Calculated properties

* Ag(C6H6N4)(PF6) (space group P-1): DFT-HSE06 calculated band gap 4.59 eV